| Formula | Method | Result |
|---|---|---|
| Sb in Ga32In4N36 | VASP (PBE+U) | level position in the gap, Et − E_VBM 0.6778 eV; energy barrier for hole capture 0.170 eV; deep-level transient spectroscopy (DLTS) peak temperature 363 K; radiative Cn 2.04 10⁻¹³ cm³/s |
| Be center in 4-nm-thick Ga₂₃In₁₃N₃₆ | VASP (HSE06 on PBE+U geometries) | level position in the gap, Et − E_VBM 0.7425 eV; log10(τ_SRH) -8.28 s; log10 of the internal quantum efficiency (IQE) at 10 A/cm² -0.719 % |
| Al₂₀Ga₁₆N₃₆ with the Li–O pair defect | VASP (PBE+U) | level position in the gap, Et − E_VBM 1.130 eV; energy barrier for hole capture 0.125 eV; deep-level transient spectroscopy (DLTS) peak temperature 485 K |
| Be–As center in Ga₂₀In₁₆N₃₆ (layer thickness 25 nm) | VASP (PBE+U) | level position in the gap, Et − E_VBM 1.034 eV |
| GaN with the Ba–S pair defect | VASP (PBE+U) | level position in the gap, Et − E_VBM 1.101 eV; emission energy 1.69 eV; radiative Cn 0.389 10⁻¹³ cm³/s |
| Ga₂₀In₁₆N₃₆ layer (250 nm, 1×10^17 cm^-3 doping) with Ba–O defect pairs | VASP (HSE06 on PBE+U geometries) | level position in the gap, Et − E_VBM 0.6584 eV; log10(τ_SRH) -8.40 s; open-circuit voltage 1.29 V |
| Sb dopant in Al₈Ga₂₈N₃₆ | VASP (PBE+U) | level position in the gap, Et − E_VBM 0.9461 eV; energy barrier for hole capture 0.360 eV; log₁₀ of the hole capture rate constant -10.3 cm³/s; deep-level transient spectroscopy (DLTS) peak temperature 552 K |
| Sb dopant in Al₆Ga₃₀N₃₆ | VASP (HSE06 on PBE+U geometries) | level position in the gap, Et − E_VBM 1.304 eV; deep-level transient spectroscopy (DLTS) peak temperature 809 K; emission energy 1.98 eV; radiative Cn 2.18 10⁻¹³ cm³/s |
| C dopant in GaN | HSE06 with charge correction, and PBE+U band edges corrected to HSE06 | level position in the gap, Et − E_VBM 0.9545 eV |
| Ba–O in 10 nm of Ga18In18N36 | VASP (HSE06 on PBE+U geometries) | level position in the gap, Et − E_VBM 0.6823 eV; electron capture barrier 0.126 eV; log10 of the internal quantum efficiency (IQE) at 10 A/cm² -2.29 % |
| Cd impurity in 700-nm-thick Ga₁₉In₁₇N₃₆ with a doping concentration of 1 × 10¹⁷ cm⁻³ | VASP (PBE) | level position in the gap, Et − E_VBM 0.2373 eV; log10(τ_SRH) -4.86 s; photovoltaic conversion efficiency 21.1 % |
| Ba center in 30-nm-thick Ga₂₄In₁₂N₃₆ | VASP (PBE+U) | level position in the gap, Et − E_VBM 0.9872 eV; electron capture barrier 0.228 eV; log10(τ_SRH) -7.19 s |